DFT results

DFT (PBEsol) predicts that CoAuSb4 (P2/m) has a unit cell volume (Z = 1) of 135.3 Å³.

DFT (r2SCAN) gives AgCuPdSn (Pmm2) a unit cell volume of 130.7 Å³ and a number of atoms in the cell of 8.

DFT (r2SCAN) gives MgYPdCu (F-43m) a unit cell volume of 298.1 Å³, a number of atoms in the cell of 16 and a volume per atom of 18.63 Å³.

DFT (PBEsol) gives copper(II) niobate (P-1) (remark: not the ground state) a unit cell volume of 111.2 Å³, a number of atoms in the cell of 9 and a volume per atom of 12.36 Å³.

PET-OMat-S (machine-learned potential) gives MgNi5Sn (P4/mmm) a unit cell volume (7 atoms) of 95.87 Å³ and a volume per atom of 13.70 Å³.

DFT (r2SCAN) predicts that YNi3Ga4 (P4/mmm) has a unit cell volume (8 atoms) of 124.5 Å³ and a volume per atom of 15.56 Å³.

r²SCAN+D3(BJ) predicts that AuBiSbF12 (P1) has a unit cell volume of 217.1 Å³ and a number of atoms in the cell of 15.

PET-OMat-S (machine-learned potential) predicts that InGa4P2N2Sb (Imm2) has a unit cell volume (20 atoms) of 378.5 Å³.

EAM (force field) predicts that L10 PdAu has a unit cell volume (Z = 1) of 31.66 Å³.

DFT (r2SCAN) gives Cu4GaP10 (R3m) a unit cell volume (hexagonal axes) of 758.3 Å³ and a number of atoms in the cell of 45.

r²SCAN+U predicts that KTi2F7 (Fmmm) has a unit cell volume (40 atoms) of 472.4 Å³.

hybrid DFT (HSE06) predicts that GaB2P3 (P3m1) has a unit cell volume of 85.63 Å³ and a number of atoms in the cell of 6.